DFT results

According to r2SCAN, La3Zn2Ga [P4/mmm] has a unit cell volume (6 atoms) of 159.6 Å³.
According to PBEsol, tetragonal Zn5S4Se [I-4] has a unit cell volume of 396.2 Å³, a number of atoms in the cell of 20 and a volume per atom of 19.81 Å³.
According to HSE12s, AlB2-type VB2 [P6/mmm] has a unit cell volume of 22.63 Å³, a number of atoms in the cell of 3 and a volume per atom of 7.544 Å³.
According to SevenNet-l3i5 (machine-learned potential), orthorhombic Ti2FeCo2 [Immm] has a unit cell volume (10 atoms) of 135.9 Å³.
According to PET-OMat-S (machine-learned potential), tetragonal Sc3CoCu2 [P4/mmm] has a unit cell volume of 99.09 Å³ and a number of formula units Z of 1.
At the PBEsol level, Mg2CdZn5O8 [Pm] shows a unit cell volume of 197.7 Å³, a number of formula units Z of 1 and a volume per atom of 12.35 Å³.
At the SevenNet-l3i5 (machine-learned potential) level, orthorhombic Cu2AlInF8 [Immm] shows a unit cell volume of 334.4 Å³ and a number of atoms in the cell of 24.
According to LDA, NbOsAs [F-43m] has a unit cell volume of 207.5 Å³ and a number of formula units Z of 4.
According to SevenNet-l3i5 (machine-learned potential), tetragonal Au8Pb3Ge [P-4m2] has a unit cell volume (Z = 1) of 262.6 Å³.
According to SevenNet-0+D3(BJ) (machine-learned potential), triclinic C8H10BrNO [P-1] has a unit cell volume of 395.2 Å³, a number of atoms in the cell of 42 and a volume per atom of 9.410 Å³.
At the PBEsol level, trigonal WCoAl [P3_112] shows a unit cell volume of 119.4 Å³, a number of atoms in the cell of 9 and a volume per atom of 13.27 Å³.
At the r²SCAN+rVV10 level, tetragonal Ba2La2Zn13 [I4/mmm] shows a unit cell volume of 735.8 Å³ and a number of atoms in the cell of 34.
At the r2SCAN level, GaAl6P3As4 [C2/m] shows a unit cell volume of 487.9 Å³, a number of atoms in the cell of 28 and a volume per atom of 17.43 Å³.
According to PBEsol, tetragonal Ba2LiAlO4 [P4/mmm] has a unit cell volume of 118.1 Å³ and a number of formula units Z of 1.
According to PBEsol, orthorhombic LuTaO4 (lutetium tantalate) [Cmc2_1] has a unit cell volume of 312.2 Å³ and a number of atoms in the cell of 24.
According to PBE+D3(BJ), trigonal WMoSe4 [P-3m1] has a unit cell volume (12 atoms) of 237.6 Å³.
At the PBEsol level, C14 TiCr2 [P63/mmc] shows a unit cell volume of 155.9 Å³ and a number of atoms in the cell of 12.
According to r2SCAN, hexagonal Ag2Cu3In [P-62m] has a unit cell volume (6 atoms) of 90.88 Å³.
According to r2SCAN, MgScZnPt [P4mm] has a unit cell volume (4 atoms) of 69.69 Å³ and a volume per atom of 17.42 Å³.
According to HSE06, trigonal Cd2SrAs2 [P-3m1] has a unit cell volume of 130.0 Å³ and a number of atoms in the cell of 5.
At the r²SCAN+U level, triclinic NiP4O11 (nickel ultraphosphate) [P-1] shows a unit cell volume of 782.7 Å³ and a number of formula units Z of 4.
According to r²SCAN+U, triclinic FeVMoO7 [P-1] has a unit cell volume of 287.6 Å³, a number of atoms in the cell of 20 and a volume per atom of 14.38 Å³.
According to PBEsol+D3(BJ), Mg2Hg2S2SeTe [Cm] has a unit cell volume of 424.1 Å³ and a number of formula units Z of 2.
According to r2SCAN, monoclinic CoIrSb6 [C2/m] has a unit cell volume of 778.6 Å³ and a number of atoms in the cell of 32.
According to LDA, cubic LiZnP (lithium zinc phosphide) [F-43m] has a unit cell volume of 176.6 Å³ and a number of formula units Z of 4.
At the r²SCAN+D4 level, orthorhombic AgGeTeI [Pmn2_1] shows a unit cell volume of 247.8 Å³ and a number of formula units Z of 2.
According to revPBE, lawrencite (ferrous chloride) (remark: it relaxed far from the starting structure) has a unit cell volume (hexagonal axes, Z = 3) of 269.2 Å³.
According to OFR2, delafossite silver indium oxide [R-3m] has a unit cell volume (hexagonal axes) of 176.2 Å³, a number of formula units Z of 3 and a volume per atom of 14.69 Å³.
At the PBEsol level, trigonal MgCdZnSe3 [P3m1] shows a unit cell volume of 153.5 Å³, a number of formula units Z of 1 and a volume per atom of 25.58 Å³.
At the r²SCAN+rVV10 level, tetragonal Ca2Sc2Sb2P [I4/mmm] shows a unit cell volume (14 atoms) of 378.3 Å³.
According to LDA, β-cobalt has a unit cell volume (4 atoms) of 40.40 Å³ and a volume per atom of 10.10 Å³.
At the r²SCAN+rVV10 level, rhombohedral AgNbO3 (silver niobate) [R-3] shows a unit cell volume (hexagonal axes, 30 atoms) of 398.1 Å³.